DFT results

Crystal, Space group, Functional, Superconducting critical temperature Tc at μ* = 0.10 [K], Superconducting critical temperature Tc at μ* = 0.16 [K]
tetradymite-type Hf2PTe2, R-3m, PBEsol+SOC, 0.34, 0.00